With HSE06, we obtain for the BeTe (110)/Si3Ge (112) [diamond structure (110)] heterojunction (remark: not checked against measurements) a valence offset (film less substrate) of -0.50 eV and a conduction offset (film less substrate) of 1.04 eV. With r2SCAN, we obtain for cubic Hf2Ir6B in No. 225 a shear modulus of 162 GPa and a Young's modulus of 411 GPa. With r2SCAN, we obtain for monoclinic La2Mg3Co2 in No. 12 an energy of formation of 0.00 eV per atom. Calculations on rhombohedral Ni2ZrSnO6 in No. 146 with HSE06 yield a computed least direct gap of 4.74 eV and a computed band gap with spin-orbit coupling of 4.65 eV.